DFT results

HSE06 hybrid DFT run on Na2O7Pd3 (P-1, No. 2) finished: calculated band gap = 2.74 eV
HSE06 hybrid DFT run on RbGa2Al5O2N6 (I-4m2) finished: calculated band gap = 4.62 eV
r2SCAN meta-GGA run on IrN2Y (R-3m, No. 166) finished: calculated band gap = 1.84 eV
r²SCAN+rVV10 run on AuBi2Y (I4/mmm, No. 139) finished: calculated band gap = 0.00 eV
TASK run on O5Pr2S2Zr2 (I4/mmm, No. 139) finished: calculated band gap = 0.22 eV
HSE06 hybrid DFT run on MgCdSeS (P3m1) finished: calculated band gap = 2.77 eV
vdW-DF2 run on MnTe4Zn3 (P-42m, No. 111), -1.6% biaxial strain parallel to (110) finished: calculated band gap = 0.81 eV
QSGW run on AlB3N6Sc2 (P31m, No. 157) finished: calculated band gap = 4.10 eV
r²SCAN+D4 run on cubic spinel cadmium indate finished: calculated band gap = 1.60 eV
HSE06 hybrid DFT run on La3N6UZr2 (C2/m, No. 12) finished: calculated band gap = 0.00 eV
DFT (PBEsol) run on Cu2NbTi3 (P4/mmm, No. 123), +2.4% (100) biaxial strain, out-of-plane dimension fixed finished: calculated band gap = 0.00 eV
rVV10+U run on InN2Ti4Zn (P-6m2, No. 187) finished: calculated band gap = 0.00 eV